Calculated properties

Crystal; Space group; System; Method; Remark; Result; experiment
I41/amd Mo2N(100) on P4mm BaTiO3(210); -; -; r²SCAN+rVV10; this method failed a lab check: work of separation; interface separation energy 1.86 J/m^2; -
KSb4F13(110) surface; No. 82; top layer a half-occupied layer of K, then F, from the bulk band edges; HSE06 hybrid DFT; -; surface electron affinity (EA) 2.07 eV; -
Mg2Ni3Rh intermetallic; No. 194; -; r2SCAN meta-GGA; -; "modulus of the nickel nuclear quadrupole coupling e²Qq/h 3.14 MHz; highest nuclear quadrupole resonance frequency of nickel 1.58 MHz; zz component of the Rh electric-field-gradient tensor in its principal axis system -1.81 ×10²¹ V/m²; asymmetry parameter η of the Rh EFG tensor 0.00"; -
hexagonal gallium(III) sulfide; -; at 300 K; r2SCAN meta-GGA; -; "a-axis phonon thermal conductivity κ_ph 6.3 W/(m K); κ_lat (b axis) 6.3 W/(m K); lattice part of the thermal conductivity along c 6.5 W/(m K)"; -
SrCo2Ga3 intermetallic; No. 191; (11-21)-oriented surface; r2SCAN meta-GGA; -; surface energy σ 0.94 J/m^2; -
SrRhNpO6; P-31c; -; r2SCAN meta-GGA; -; "hull distance 116 meV per atom; cohesive energy of the solid 5.57 eV per atom; D_calc 6.56 g/cm^3; heat of formation with spin-orbit effects included -2.431 eV per atom"; -
RbCr5S8 (rubidium chromium sulfide); No. 12; at 300 K; r2SCAN meta-GGA; -; "frequency at 50% cumulative lattice thermal conductivity 98 cm-1; frequency at 90% cumulative lattice thermal conductivity 199 cm-1"; -
Heusler Co2MnGa; Fm-3m; +1.5% uniaxial strain along [111]; MS-PBEl; -; "density of states N(E) averaged over approximately E_F ± 0.2 eV 0.587 states/eV per atom; mean Fermi speed 2.267 10⁵ m/s; spin polarization P close to the Fermi level 54.53 %; highest spin magnetic moment among all atomic sites 2.813 Bohr magnetons; energy relative to the unstrained structure 2.665 meV per atom; stress along the uniaxial loading direction (positive for tension) 5.150 GPa"; unstrained Co2MnGa (L21, Fm-3m): ordered moment 3 μB (for Mn)
Zr3Mn4Si4 (zirconium manganese silicide); No. 71; -; r2SCAN meta-GGA; -; "rigidity modulus 98.5 GPa; Young's modulus E 234 GPa; Poisson's ratio (μ) 0.19; D_calc 5.87 g/cm^3; bulk modulus −V(∂P/∂V) 124 GPa; Ranganathan–Ostoja-Starzewski anisotropy index 0.17"; -
Sb2TeSeS; No. 12; -; PET-OMat-S+D3(BJ) (machine-learned potential); -; "G_VRH 15.99 GPa; VRH-averaged elastic modulus E 40.87 GPa; isotropic Poisson ratio (VRH) 0.278; polycrystalline longitudinal elastic wave velocity v_l 2.984 km s⁻¹; polycrystalline transverse sound velocity 1.655 km s⁻¹; Debye temperature from elastic constants 182.0 K"; -
cristobalite-type boron arsenate(100) surface; No. 82; top layer O, then O, from the bulk band edges; r2SCAN meta-GGA; -; surface electron affinity (EA) 4.82 eV; -
tetragonal molybdenum disilicide (110) grown on indium monoselenide (0001) (P63/mmc); -; -; r²SCAN+rVV10; this method failed a lab check: work of separation; interface separation energy 0.600 J/m^2; -
MoSi2O7; No. 4; -; r²SCAN+rVV10; -; volume 12.9 Å3/atom; -
U2RuC2 (uranium ruthenium carbide); No. 139; -; r2SCAN meta-GGA; -; "occupation n_6d per U atom 2.7; occupation n_5f per U atom 2.6; E_F-referenced center of mass of the occupied U 5f partial DOS -1.28 eV; occupation n_4d per Ru atom 7.1; E_F-referenced center of mass of the occupied Ru 4d partial DOS -2.41 eV; occupation n_2p per C atom 2.8"; -
Y3RuPt2; P4/mmm; -; r2SCAN meta-GGA; -; (ρλ)_max (worst transport axis) 17.3 ×10⁻¹⁶ Ω m²; -
ordered InAs0.875P0.125; No. 216; -; r²SCAN+rVV10; -; "average QTAIM atomic volume of In 23.1 Å^3; average QTAIM atomic volume of As 32.6 Å^3; average QTAIM atomic volume of P 30.8 Å^3"; -